crystal & space group & case & method & result \\
\hline
F$_2$O$_3$Sr$_2$Ti & P4/nmm & - & r2SCAN & electron Fröhlich coupling constant 4.42; electron polaron binding energy E$_p$ 264 meV; Fröhlich α (holes) 5.72; average LO phonon energy 58 meV \\
Ba$_2$FeO$_6$W & Immm & neutral barium vacancy, barium chemical potential at its upper limit & r2SCAN+U & change in net magnetisation 2 μB \\